| Crystal | Space group | Theory | Hyperbolic bandwidth [eV] | Average interband contribution to Im(ε) in the 800–2500 nm range |
|---|---|---|---|---|
| SrIr3Cu2 | #191 | DFT-r2SCAN | 0.00 | 55 |